Crystal; Space group; Method; Result
monoclinic LuCu2O4; #15; r²SCAN; "energy above hull 0.0 meV/atom; cohesive energy 5.24 eV/atom; density 8.27 g/cm³"
C12H8Br2N4Ni; Fdd2; r2SCAN+rVV10; net moment 0.1 μB/atom